## Mg2CdHgSe4 (Cm)
DFT-PBEsol results
cell volume: 436.1 Å³
number of formula units Z: 2

## SnTiPb₂O₆ (P4/mmm, No. 123)
DFT-PBE results
unit cell volume: 132.3 Å³
number of atoms in the cell: 10
volume per atom: 13.23 Å³

## GaInAg₂Te₂Se₂ (C2, No. 5)
r2SCAN+rVV10 results
cell volume (16 atoms): 460.8 Å³

## fcc La
revTPSS results
conventional cell volume: 138.3 Å³
number of atoms in the cell: 4

## InNi₂Ba₂ (R-3m, No. 166)
DFT-HSE06 results
unit cell volume (hexagonal axes): 509.9 Å³
number of atoms in the cell: 15

## SrYMgZr2N5 (R3m)
DFT-r2SCAN results
volume of the unit cell (hexagonal axes, 30 atoms): 401.1 Å³
volume per atom: 13.37 Å³

## In15IrV15AsO64 (P1)
DFT-r2SCAN results
cell volume: 1054 Å³
number of formula units Z: 1
volume per atom: 10.98 Å³

## Zn₃HgSe₂Te₂ (R3m, No. 160)
MACE-MPA-0 (machine-learned potential) results
cell volume V (hexagonal axes, 24 atoms): 680.7 Å³
volume per atom: 28.36 Å³

## Mg₂SrAs₂ (P-3m1, No. 164)
DFT-PBEsol results
cell volume: 123.1 Å³
number of atoms in the cell: 5

## CaSnO3 (I4/mcm)
DFT-PBEsol results
volume of the conventional unit cell: 250.8 Å³
number of formula units Z: 4
volume per atom: 12.54 Å³

## Sc4Mn7Al (P-3m1)
PET-OMAD-S (machine-learned potential) results
cell volume V: 165.5 Å³
number of atoms in the cell: 12

## Mo₂Mg₃B₆ (Cmmm, No. 65)
DFT-r2SCAN results
unit cell volume: 229.2 Å³
number of atoms in the cell: 22

## β-TaRu
DFT-PBEsol results
volume of the unit cell (Z = 1): 30.98 Å³
volume per atom: 15.49 Å³

## Ti₄NdSr₃O₁₂ (Pm, No. 6)
r2SCAN+U results
volume of the conventional unit cell (20 atoms): 239.0 Å³

## Ca₄Al₆O₁₄ (Fmm2, No. 42)
DFT-HSE06 results
volume of the conventional unit cell (Z = 4): 1416 Å³

## fcc Cu
DFT-r2SCAN results
unit cell volume (4 atoms): 45.95 Å³